crystal; symmetry; method; result
triclinic Pd1 Pt1 Sr4; P-1; MACE-MPA-0 (machine-learned potential); volume of the conventional unit cell (6 atoms) 240.9 Å³
orthorhombic Mg1 S3 Zn2; Pmm2; SevenNet-0 (machine-learned potential); "volume of the conventional unit cell 254.2 Å³; number of formula units Z 2"
orthorhombic Al1 N4 Sc2 Y1; Pmmm; DFT (r2SCAN); "volume of the conventional unit cell (8 atoms) 91.99 Å³; volume per atom 11.50 Å³"
α-hexacelsian (BaAl2Si2O8); -; DFT-PBEsol; "volume of the conventional unit cell 189.7 Å³; number of atoms in the cell 13"
SrAu2SnSe3S; P1; DFT (r2SCAN); "volume of the conventional unit cell (8 atoms) 226.1 Å³; volume per atom 28.26 Å³"
triclinic Bi1 F8 In1; P-1; HSE06+D3; volume of the conventional unit cell (40 atoms) 636.4 Å³
Cu2MgSiS4; Pmn21; HSE06+D3; volume of the conventional unit cell (16 atoms) 290.6 Å³
cubic Ag2 In1 Sc1; Fm-3m; DFT (LDA); "volume of the conventional unit cell 286.3 Å³; number of atoms in the cell 16"